Calculated properties

Compound  Symmetry  Theory  Result
rhombohedral Ni5Mg3O8  R-3m  r²SCAN+U  mean phonon frequency (Mg) 342 cm-1; mean phonon frequency (Ni) 230 cm-1; mean phonon frequency (O) 432 cm-1
triclinic MnCa2N3  P-1  r2SCAN meta-GGA  mean phonon frequency (Ca) 201 cm-1; mean phonon frequency (Mn) 347 cm-1; mean phonon frequency (N) 463 cm-1
cubic Ag3NaS2  Fd-3m  r2SCAN meta-GGA  mean phonon frequency (Na) 147 cm-1; mean phonon frequency (Ag) 72 cm-1; mean phonon frequency (S) 209 cm-1
monoclinic Al2GaN3  Cm  r2SCAN meta-GGA  mean phonon frequency (Ga) 247 cm-1; mean phonon frequency (Al) 433 cm-1; mean phonon frequency (N) 617 cm-1
monoclinic AuSr2P  P2_1/m  r²SCAN+rVV10  mean phonon frequency (Sr) 113 cm-1; mean phonon frequency (Au) 62 cm-1; mean phonon frequency (P) 181 cm-1
tetragonal PtLi2F6  P4_2/mnm  r2SCAN meta-GGA  mean phonon frequency (Li) 341 cm-1; mean phonon frequency (Pt) 195 cm-1; mean phonon frequency (F) 334 cm-1
monoclinic K2Sb4S7  C2/c  r²SCAN+rVV10  mean phonon frequency (K) 110 cm-1; mean phonon frequency (Sb) 112 cm-1; mean phonon frequency (S) 213 cm-1
tetragonal MnCuTeO6  P4_2nm  r²SCAN+U  mean phonon frequency (Cu) 230 cm-1; mean phonon frequency (Mn) 309 cm-1; mean phonon frequency (Te) 237 cm-1; mean phonon frequency (O) 442 cm-1
olivine-type Mn2GeSe4  -  r2SCAN meta-GGA  mean phonon frequency (Mn) 128 cm-1; mean phonon frequency (Ge) 199 cm-1; mean phonon frequency (Se) 139 cm-1
tetragonal Co5Ta3B2  P4/mbm  r2SCAN meta-GGA  mean phonon frequency 256 cm-1; Debye temperature of the mean phonon frequency 491 K; widest phonon gap 106 cm-1; zero point energy 47.6 meV/atom; isochoric specific heat at 298 K 0.250 J/(g K)
orthorhombic MnMg3Te4  Pmn2_1  r²SCAN+rVV10  mean phonon frequency (Mg) 226 cm-1; mean phonon frequency (Mn) 153 cm-1; mean phonon frequency (Te) 94 cm-1
MgHfRh2  Fm-3m  r2SCAN meta-GGA  mean phonon frequency (Mg) 289 cm-1; mean phonon frequency (Hf) 126 cm-1; mean phonon frequency (Rh) 156 cm-1
monoclinic Sr5N2Se2  C2/m  r²SCAN+rVV10  mean phonon frequency (Sr) 121 cm-1; mean phonon frequency (N) 313 cm-1; mean phonon frequency (Se) 125 cm-1
rhombohedral Sm4Ge3S12  R3c  r2SCAN meta-GGA  mean phonon frequency (Sm) 97 cm-1; mean phonon frequency (Ge) 213 cm-1; mean phonon frequency (S) 243 cm-1
tetragonal Ni4Zr3Sb2As2  I-42m  r2SCAN meta-GGA  mean phonon frequency (Zr) 186 cm-1; mean phonon frequency (Ni) 191 cm-1; mean phonon frequency (Sb) 154 cm-1; mean phonon frequency (As) 164 cm-1
YbAuSb  P63mc  r2SCAN meta-GGA  mean phonon frequency 86 cm-1; Debye temperature of the mean phonon frequency 164 K; widest phonon gap 13 cm-1; zero point energy 15.9 meV/atom; isochoric specific heat at 298 K 0.150 J/(g K)
orthorhombic GdSeO3Cl  Pnma  r2SCAN meta-GGA  mean phonon frequency (Gd) 129 cm-1; mean phonon frequency (Se) 256 cm-1; mean phonon frequency (Cl) 138 cm-1; mean phonon frequency (O) 419 cm-1
tetragonal AlZn2CuTe4  I-42m  r²SCAN+rVV10  mean phonon frequency (Cu) 125 cm-1; mean phonon frequency (Zn) 140 cm-1; mean phonon frequency (Al) 284 cm-1; mean phonon frequency (Te) 117 cm-1
monoclinic SbSe2  C2/m  r²SCAN+rVV10  mean phonon frequency (Sb) 103 cm-1; mean phonon frequency (Se) 130 cm-1
La3MoO7  P212121  r²SCAN+U  mean phonon frequency (La) 135 cm-1; mean phonon frequency (Mo) 251 cm-1; mean phonon frequency (O) 374 cm-1
tetragonal Ba2SeO5  I4mm  r2SCAN meta-GGA  mean phonon frequency (Ba) 99 cm-1; mean phonon frequency (Se) 324 cm-1; mean phonon frequency (O) 408 cm-1
ilmenite-type SnZnO3  -  r2SCAN meta-GGA  mean phonon frequency (Zn) 164 cm-1; mean phonon frequency (Sn) 212 cm-1; mean phonon frequency (O) 448 cm-1
MnGaNbO6  P42nm  r²SCAN+U  mean phonon frequency (Mn) 334 cm-1; mean phonon frequency (Ga) 217 cm-1; mean phonon frequency (Nb) 227 cm-1; mean phonon frequency (O) 463 cm-1
spinel CdFe2O4  Fd-3m  r²SCAN+U  mean phonon frequency (Cd) 134 cm-1; mean phonon frequency (Fe) 235 cm-1; mean phonon frequency (O) 423 cm-1